Formula  Space group  Method  avg. Im ε_inter for λ from 800 to 2500 nm
Ir4GaAl3  P4/mmm  r²SCAN  25